Computed values

Ho4CoAl12 [#229]; PBE; unit-cell volume: 627.3 Å³; number of formula units Z: 2
ZrTa2C3 [#12]; r2SCAN; unit cell volume: 140.2 Å³; number of formula units Z: 2; volume per atom: 11.68 Å³